* HfFeGe (space group I4/mmm, #139): PBEsol+DMFT linear specific heat coefficient γ 26.817 mJ/(mol K²)